Simulation summary

1. α-alumina (R-3c, #167), defect pair of Ge on the Al site and Si on the Al site: hybrid DFT (HSE06) binding energy Eb (Fermi energy at the valence band edge, positive means attraction) -0.42 eV, binding energy Eb (Fermi energy at mid-gap, positive means attraction) -0.42 eV, binding energy Eb (neutral pair from neutral constituents, positive means attraction) 2.96 eV
2. bixbyite yttrium oxide, defect pair of N on the O site and Si on the Y site: hybrid DFT (HSE06) (remark: N_O–Si_Y(+5) has rearranged away from the named sites; N_O–Si_Y(+5) may not be converged) binding energy Eb (Fermi level at the host's own trapped hole's level, positive means attraction) 0.42 eV
3. IGZO (P2/m, #10), defect pair of Li on the Zn site and an interstitial H atom, ordered mixed crystal: hybrid DFT (HSE06) binding energy Eb (Fermi energy at the valence band edge, positive means attraction) 0.27 eV, binding energy Eb (Fermi energy at mid-gap, positive means attraction) 0.91 eV, binding energy Eb (Fermi energy at the conduction band edge, positive means attraction) 0.91 eV, binding energy Eb (neutral pair from neutral constituents, positive means attraction) 3.30 eV
4. bromellite (beryllium oxide), defect pair of B on the Be site and B on the Be site: PBE0 binding energy Eb (B_Be⁺ + B_Be⁺ → (B_Be–B_Be)²⁺, positive means attraction) -0.80 eV, binding energy Eb (B_Be⁻ + B_Be⁺ → (B_Be–B_Be)⁰, positive means attraction) 1.90 eV, binding energy Eb (B_Be⁻ + B_Be⁻ → (B_Be–B_Be)²⁻, positive means attraction) 1.45 eV
5. gallium arsenide, defect pair of In on the Ga site and an interstitial Li atom: hybrid DFT (HSE06) binding energy Eb (In_Ga⁰ + Li_i⁺ → (In_Ga–Li_i)⁺, positive means attraction) 0.02 eV
6. BN (F-43m), vacancy of B next to a vacancy of N: DFT (r2SCAN) (remark: v_N can rearrange into a lower defect) binding energy Eb (v_B⁰ + v_N²⁺ → (v_B–v_N)²⁺, positive means attraction) 2.88 eV, binding energy Eb (v_B⁰ + v_N⁺ → (v_B–v_N)⁺, positive means attraction) 2.35 eV, binding energy Eb (v_B⁻ + v_N⁺ → (v_B–v_N)⁰, positive means attraction) 2.69 eV, binding energy Eb (v_B²⁻ + v_N⁺ → (v_B–v_N)⁻, positive means attraction) 3.37 eV
7. bixbyite indium oxide (Ia-3, #206), defect pair of C on the O site and Sn on the In site: hybrid DFT (HSE06) binding energy Eb (C_O²⁺ + Sn_In⁺ + e⁻ → (C_O–Sn_In)²⁺, positive means attraction) -0.22 eV, binding energy Eb (C_O²⁺ + Sn_In⁺ + 3 e⁻ → (C_O–Sn_In)⁰, positive means attraction) 0.34 eV
8. wurtzite AlN (P63mc), Zr on Al's site next to a vacancy of Al: hybrid DFT (HSE06) (remark: v_Al can rearrange into a lower defect) binding energy Eb (Fermi energy at the valence band edge, positive means attraction) -0.53 eV, binding energy Eb (Fermi energy at mid-gap, positive means attraction) 2.18 eV, binding energy Eb (Fermi energy at the conduction band edge, positive means attraction) 0.87 eV, binding energy Eb (neutral pair from neutral constituents, positive means attraction) 3.97 eV
9. fluorite calcium fluoride, fluorine divacancy: PBE0 binding energy Eb (v_F⁺ + v_F⁺ → (v_F–v_F)²⁺, positive means attraction) -0.88 eV, binding energy Eb (v_F⁰ + v_F⁺ → (v_F–v_F)⁺, positive means attraction) 0.25 eV, binding energy Eb (v_F⁰ + v_F⁰ → (v_F–v_F)⁰, positive means attraction) 0.41 eV, binding energy Eb (v_F⁻ + v_F⁰ → (v_F–v_F)⁻, positive means attraction) 0.44 eV
10. wurtzite GaN (P63mc), Sc on Ga's site next to interstitial F: hybrid DFT (HSE06) (remark: Sc_Ga–F_i can rearrange into a lower defect; F_i can rearrange into a lower defect) binding energy Eb (Sc_Ga⁰ + F_i⁻ → (Sc_Ga–F_i)⁻, positive means attraction) 0.74 eV
11. ordered Hf0.5Zr0.5O2 (Pc, #7), defect pair of Mg on the Hf site and an interstitial H atom, ordered mixed crystal: DFT (r2SCAN) (remark: the host may rearrange around Mg_Hf–H_i(+2); a lower state of Mg_Hf–H_i(+2) may be missing; the host may rearrange around Mg_Hf(+1); a lower state of Mg_Hf(+1) may be missing) binding energy Eb (Mg_Hf⁺ + H_i⁺ → (Mg_Hf–H_i)²⁺, positive means attraction) 0.56 eV
12. o-hafnium oxide (Pca21, #29), defect pair of Sc on the Hf site and Ta on the Hf site: hybrid DFT (HSE06) (remark: some electrons of Sc_Hf–Ta_Hf(-4) may be the host's own; some electrons of Ta_Hf(-3) may be the host's own) binding energy Eb (Sc_Hf⁻ + Ta_Hf³⁻ → (Sc_Hf–Ta_Hf)⁴⁻, positive means attraction) -0.32 eV
13. monoclinic zirconia, defect pair of Al on the Zr site and Cl on the O site: hybrid DFT (HSE06) (remark: the host may rearrange around Al_Zr–Cl_O(+4); the host may rearrange around Al_Zr(+1); the host may rearrange around Cl_O(+3)) binding energy Eb (Fermi level at the host's own trapped hole's level, positive means attraction) 2.04 eV
14. sinoite (disilicon dinitride oxide), defect pair of C on the N site and a missing N atom: DFT (r2SCAN) (remark: C_N–v_N(0) can rearrange into a lower defect; C_N–v_N can rearrange into a lower defect; v_N can rearrange into a lower defect) binding energy Eb (C_N⁻ + v_N⁺ → (C_N–v_N)⁰, positive means attraction) 1.32 eV
15. bixbyite scandium oxide, defect pair of F on the O site and a missing O atom: DFT (r2SCAN) binding energy Eb (F_O⁺ + v_O²⁺ → (F_O–v_O)³⁺, positive means attraction) -0.41 eV, binding energy Eb (F_O⁺ + v_O⁺ → (F_O–v_O)²⁺, positive means attraction) -0.21 eV, binding energy Eb (F_O⁺ + v_O⁰ → (F_O–v_O)⁺, positive means attraction) 0.02 eV, binding energy Eb (F_O⁰ + v_O⁰ → (F_O–v_O)⁰, positive means attraction) 0.25 eV, binding energy Eb (F_O⁻ + v_O⁰ → (F_O–v_O)⁻, positive means attraction) 0.21 eV
16. rutile tin dioxide, defect pair of F on the O site and N on the O site: DFT (r2SCAN) binding energy Eb (F_O⁺ + N_O⁰ → (F_O–N_O)⁺, positive means attraction) 0.14 eV, binding energy Eb (F_O⁺ + N_O⁻ → (F_O–N_O)⁰, positive means attraction) 0.72 eV
17. c-boron arsenide, defect pair of an As antisite on the B site and an interstitial H atom: DFT (r2SCAN) binding energy Eb (As_B⁺ + H_i⁰ → (As_B–H_i)⁺, positive means attraction) 1.53 eV, binding energy Eb (As_B⁺ + H_i⁻ → (As_B–H_i)⁰, positive means attraction) 1.12 eV, binding energy Eb (As_B⁰ + H_i⁻ → (As_B–H_i)⁻, positive means attraction) 0.74 eV
18. beta-gallium oxide, defect pair of Si on the Ga site and a missing O atom: hybrid DFT (HSE06) binding energy Eb (Si_Ga⁺ + v_O⁰ → (Si_Ga–v_O)⁺, positive means attraction) -1.07 eV
19. zinc oxide, defect pair of S on the O site and S on the O site: hybrid DFT (HSE06) binding energy Eb (S_O⁰ + S_O⁰ → (S_O–S_O)⁰, positive means attraction) -0.07 eV
20. carbon (Fd-3m, #227), defect pair of a substitutional Mg dopant and a substitutional Mg dopant: DFT (r2SCAN) binding energy Eb (Mg_C⁻ + Mg_C⁻ → (Mg_C–Mg_C)²⁻, positive means attraction) 4.16 eV
21. alpha-quartz SiO2 (P3221), Al on Si's site next to interstitial Na: hybrid DFT (HSE06) (remark: the host may rearrange around Al_Si–Na_i(-2); some electrons of Al_Si–Na_i(-2) may be the host's own; the host may rearrange around Na_i(-1)) binding energy Eb (Al_Si⁻ + Na_i⁻ → (Al_Si–Na_i)²⁻, positive means attraction) -0.27 eV
22. hexagonal La2O3 (P-3m1), vacancy of O next to a vacancy of O: hybrid DFT (HSE06) binding energy Eb (neutral pair from neutral constituents, positive means attraction) -0.37 eV
23. CuAu-I ordered In0.5Ga0.5As, defect pair of Si on the In site and a missing In atom, ordered mixed crystal: hybrid DFT (HSE06) (remark: v_In can rearrange into a lower defect) binding energy Eb (Si_In⁺ + v_In⁻ → (Si_In–v_In)⁰, positive means attraction) 0.29 eV, binding energy Eb (Si_In⁺ + v_In²⁻ → (Si_In–v_In)⁻, positive means attraction) 0.59 eV, binding energy Eb (Si_In⁺ + v_In²⁻ + e⁻ → (Si_In–v_In)²⁻, positive means attraction) 0.74 eV
24. tetragonal germanium dioxide, defect pair of F on the O site and Ga on the Ge site: DFT (r2SCAN) binding energy Eb (F_O⁺ + Ga_Ge⁻ → (F_O–Ga_Ge)⁰, positive means attraction) 0.70 eV
25. HfSiO4 (I41/amd), F on O's site next to N on O's site: hybrid DFT (HSE06) (remark: the host may rearrange around F_O–N_O(-2); the host may rearrange around F_O(-1)) binding energy Eb (Fermi energy at the conduction band edge, positive means attraction) -0.19 eV
26. beta-silicon nitride, defect pair of C on the Si site and an interstitial O atom: PBE0 (remark: C_Si–O_i(+2) can rearrange into a lower defect; C_Si–O_i can rearrange into a lower defect; the host may rearrange around C_Si–O_i(+2)) binding energy Eb (C_Si⁺ + O_i⁺ → (C_Si–O_i)²⁺, positive means attraction) 1.18 eV
27. silicon, defect pair of a substitutional Zn dopant and interstitial Si: DFT (r2SCAN) (remark: Zn_Si–Si_i(0) has rearranged away from the named sites) binding energy Eb (Zn_Si²⁻ + Si_i²⁺ → (Zn_Si–Si_i)⁰, positive means attraction) 3.45 eV
28. rutile (titanium dioxide), defect pair of Nb on the Ti site and a missing Ti atom: DFT (r2SCAN) (remark: sensitive to the host's soft mode; the host may rearrange around Nb_Ti–v_Ti(+1); the host may rearrange around v_Ti(0)) binding energy Eb (Nb_Ti⁺ + v_Ti⁰ → (Nb_Ti–v_Ti)⁺, positive means attraction) 0.20 eV
29. rhombohedral perovskite lanthanum aluminate, defect pair of F on the O site and Mg on the Al site: DFT (r2SCAN) (remark: a level of F_O–Mg_Al may be missing) binding energy Eb (F_O⁺ + Mg_Al⁻ → (F_O–Mg_Al)⁰, positive means attraction) 0.41 eV
30. cuprite (cuprous oxide), defect pair of Mg on the Cu site and Zn on the Cu site: hybrid DFT (HSE06) binding energy Eb (Mg_Cu⁺ + Zn_Cu⁺ → (Mg_Cu–Zn_Cu)²⁺, positive means attraction) -0.26 eV
31. germanium, As–vacancy pair: DFT (r2SCAN) binding energy Eb (As_Ge⁺ + v_Ge⁻ → (As_Ge–v_Ge)⁰, positive means attraction) 0.93 eV, binding energy Eb (As_Ge⁺ + v_Ge²⁻ → (As_Ge–v_Ge)⁻, positive means attraction) 1.11 eV, binding energy Eb (As_Ge⁺ + v_Ge³⁻ → (As_Ge–v_Ge)²⁻, positive means attraction) 1.30 eV
32. 4H-silicon carbide (P63mc, #186), defect pair of B on the C site and S on the C site: hybrid DFT (HSE06) binding energy Eb (B_C⁻ + S_C²⁺ → (B_C–S_C)⁺, positive means attraction) 1.00 eV, binding energy Eb (B_C⁻ + S_C⁺ → (B_C–S_C)⁰, positive means attraction) 0.63 eV, binding energy Eb (B_C⁻ + S_C⁰ → (B_C–S_C)⁻, positive means attraction) 0.34 eV